First-principles data

According to r²SCAN+rVV10, amorphous As37Ge23Te40 (remark: a learned potential made the glass) has a volumetric mass density of 5.218 g/cm^3, a Young's modulus E of 25.980 GPa, an average number of nearest neighbors per atom of 2.837, an average bond length d$_{avg}$ of 2.578 Å and a formation energy per atom of 0.077 eV per atom.
At the DFT-r2SCAN level, Pd$_{5}$MnSc$_{2}$ (Pbam, No. 55) shows a ρ$_{calc}$ of 8.85 g/cm^3.